Computed values

According to GGA-PBE, PbCsBrCl<sub>2</sub> perovskite (P4/mmm, No. 123) has a unit cell volume (5 atoms) of 197.6 Å³.